SmPdSi in Pnma; r2SCAN; abs. cross section per particle volume (small sphere in water, 400–700 nm): 19 μm²/μm³; abs. cross section per particle volume (small sphere in water, 700–1350 nm): 7.4 μm²/μm³
Hf<sub>3</sub>C<sub>2</sub> in R-3m, (11-20) face, 8.2 Å thick layer; PBEsol; vacuum work function: 3.32 eV
Y<sub>4</sub>N<sub>2</sub>Se<sub>2</sub>S in C2/m; r²SCAN + spin-orbit coupling; σ/τ at zero doping and T = 900 K: 0.00014 ×10¹⁸ per Ω m s
BaIn2P2 in P21/m; HSE06 + spin-orbit coupling; σ/τ at zero doping and T = 600 K: 0.00049 ×10¹⁸ per Ω m s; σ/τ at zero doping and T = 900 K: 0.018 ×10¹⁸ per Ω m s
zinc telluride (ZnTe), interstitial O (O<sub>i</sub>) diffusion, charge state 0; RPA+ on HSE06's orbitals (remark: this method missed its lab check); barrier to long-range migration in 3D: 0.97 eV
CsNaTe in P4/nmm, Te vacancy; r²SCAN+rVV10 with HSE06 band edges (remark: further charges may be stable); zero-phonon line for electron capture in charge state +2: 1.87 eV; reorganization energy for electron capture by the q = +2 defect: 0.48 eV; mean energy of the phonons coupled to electron capture by a center of charge +2: 15 meV; Huang–Rhys factor S (lower bound, electron capture, q = +2): 31.8; classical barrier for nonradiative electron capture in the +2 charge state: 1.02 eV; luminescence band maximum for radiative capture of an electron by the defect with charge +2: 1.39 eV
Rh<sub>2</sub>BiSb in P-6m2, (11-20) face; r²SCAN+rVV10; surface energy σ: 1.34 J m⁻²
BaTa<sub>4</sub>O<sub>11</sub> in P6<sub>3</sub>22; r2SCAN; dE_g/dP: 23.5 meV/GPa; calculated band-gap deformation potential dE_g/d ln V: -4.30 eV; bulk modulus under hydrostatic loading: 183 GPa